Simulation summary

r2SCAN+rVV10 run on ThGe3 (Cmcm) finished: total magnetic moment per atom = 0.0 μ_B/atom
HSE06 run on CsAu2Sb (I4_1/amd, No. 141) finished: total magnetic moment per atom = 0.0 μ_B/atom
r2SCAN+U run on CoNbF6 (P-1, No. 2) (remark: the magnetic order is undecided) finished: total magnetic moment per atom = 0.2 μ_B/atom
r²SCAN run on ordered TiNI0.5Cl0.5 (Pmmn, No. 59) finished: total magnetic moment per atom = 0.0 μ_B/atom
HSEsol run on LiBaSb (P4/nmm, No. 129) finished: total magnetic moment per atom = 0.0 μ_B/atom
r²SCAN run on Th2RhAu (Fm-3m, No. 225) finished: total magnetic moment per atom = 0.0 μ_B/atom
r²SCAN run on MgTi2O4 (Cmcm, No. 63) finished: total magnetic moment per atom = 0.0 μ_B/atom
r²SCAN run on EuRhB (P4/nmm, No. 129) finished: total magnetic moment per atom = 0.0 μ_B/atom
r²SCAN run on Ta2B (Cmcm, No. 63) finished: total magnetic moment per atom = 0.0 μ_B/atom
HSE06 run on Na2H2F3(HF2) (C2/m, No. 12) finished: total magnetic moment per atom = 0.0 μ_B/atom
r2SCAN+rVV10 run on CaZnI (P-3m1, No. 164) finished: total magnetic moment per atom = 0.0 μ_B/atom
r2SCAN+rVV10 run on CrBr2 (P4_2/mnm, No. 136) finished: total magnetic moment per atom = 1.3 μ_B/atom